Simulation summary

Crystal; Space group; Method; D(EF) [per eV per atom]
rhombohedral LaYMg17; R3m, no. 160; r²SCAN; 0.40